## CuZn$_{2}$GaTe$_{4}$ in I$\bar{4}$2m, no. 121
r2SCAN+rVV10 results
rate of change of the top mode's frequency with pressure: 5.3 cm-1/GPa
γ$_{i}$ of the highest-frequency mode: 1.43
minimum mode Grüneisen parameter for frequencies at or above 50 cm-1: -1.5
volumetric elastic modulus: 55 GPa